Computed values

At the r2SCAN level, PKU-5 (Al4B6O15) shows a phonon entropy Sph(50 K) of 5 J/(mol K), a phonon entropy Sph(100 K) of 35 J/(mol K), a phonon entropy Sph(200 K) of 138 J/(mol K), a phonon entropy Sph(298 K) of 250 J/(mol K), a phonon entropy Sph(600 K) of 545 J/(mol K) and a phonon entropy Sph(1000 K) of 822 J/(mol K).
According to r2SCAN, Mg4Ag2Zn (R-3m) has an energy above hull (E_hull) of 65 meV atom⁻¹, a crystal binding energy relative to isolated atoms of 2.11 eV per atom, a DOS at EF of 0.29 per eV per atom, a band-structure Sommerfeld coefficient γ_band of 4.76 mJ/(mol K²) and a ρ of 4.57 g cm⁻³.
At the PBEsol+DMFT level, a (101) film of CaCoSb2 (about 8 Å thick (on the ordered crystal's own axes), with P for the outermost Sb) shows a γel of 10.144 mJ/(mol K²).
At the r²SCAN+rVV10 level, Ge8Te7Se (R3m) shows a constant-volume heat capacity (Cv, 50 K) of 202 J/(mol K), a constant-volume heat capacity (Cv, 100 K) of 323 J/(mol K), a constant-volume heat capacity (Cv, 200 K) of 378 J/(mol K), a constant-volume heat capacity (Cv, 298 K) of 389 J/(mol K), a constant-volume heat capacity (Cv, 600 K) of 397 J/(mol K) and a constant-volume heat capacity (Cv, 1000 K) of 398 J/(mol K).
According to r²SCAN+rVV10, CoPd5Se12 (C2/m) has an energy above hull (E_hull) of 21 meV atom⁻¹, a crystal binding energy relative to isolated atoms of 3.62 eV per atom, a DOS at EF of 0.17 per eV per atom, a band-structure Sommerfeld coefficient γ_band of 7.0 mJ/(mol K²) and a ρ of 6.93 g cm⁻³.
According to r2SCAN, Sr2Cu3O4Cl2 (I4/mmm) has a constant-volume heat capacity (Cv, 50 K) of 60 J/(mol K), a constant-volume heat capacity (Cv, 100 K) of 138 J/(mol K), a constant-volume heat capacity (Cv, 200 K) of 207 J/(mol K), a constant-volume heat capacity (Cv, 298 K) of 236 J/(mol K), a constant-volume heat capacity (Cv, 600 K) of 263 J/(mol K) and a constant-volume heat capacity (Cv, 1000 K) of 271 J/(mol K).
At the r²SCAN+rVV10 level, glassy Si21.5Mg13.8Al3.1O61.5 (remark: a learned potential made the glass) shows a vibrational entropy at room temperature of 1.78 k_B per atom and a zero-point vibrational energy of 94.3 meV atom⁻¹.
At the r2SCAN level, BaCa2Ag2Sn2 (R-3m) shows an energy above hull (E_hull) of 8 meV atom⁻¹, a crystal binding energy relative to isolated atoms of 3.23 eV per atom, a DOS at EF of 0.11 per eV per atom, a band-structure Sommerfeld coefficient γ_band of 1.75 mJ/(mol K²), a ρ of 5.30 g cm⁻³ and a formation energy per atom including spin-orbit coupling of -0.597 eV per atom.